{"compound": "Na₂UTiS₄", "space_group": "#10", "method": "r2SCAN shifted to the HSE06 gap", "refractive index at long wavelengths": 3.03, "electronic permittivity": 9.19, "refractive index at 589 nm": 2.19, "birefringence at long wavelengths": 1.185, "birefringence at 589 nm": 0.351, "onset of direct absorption at 1 per μm [eV]": 1.20}